Calculated properties

* Y2Si2O7 (space group No. 227), -1% strain applied along the [110] axis: r²SCAN calculated band-gap energy 5.54 eV
* cubic ZnIn2S4: r²SCAN B/G 2.38, P-wave velocity VP 5.12 km/s, transverse elastic wave velocity vt 2.66 km/s, Debye-averaged speed of sound 2.97 km/s, Debye temperature 318 K, κL,min 0.75 W/m-K
* LuCoC (space group No. 131): r²SCAN resistivity–mean free path product along the worst axis 60.3 ×10⁻¹⁶ Ω m²
* YRhCu (space group No. 187): r²SCAN formation energy -0.48 eV atom⁻¹
* a-Si–Y–Mg–La–O (16.5 at.% Si, 12.8 at.% Y, 4.5 at.% Mg, 3.8 at.% La and 62.4 at.% O): HSE06 (remark: a learned potential made the glass) calculated band gap including tail states 5.627 eV
* Mn5Ga (space group No. 65): r²SCAN mean E_vac for a set of vacancies 1.39 eV
* Zr4HfSiN2 (space group No. 187): HSE12s density of states within about 0.2 eV of the Fermi energy 0.517 states/eV per atom
* Nb5Mo4Cu (space group No. 123): r²SCAN L* 81, CIELAB red-green coordinate a* 2, b* value 2, C*ab 3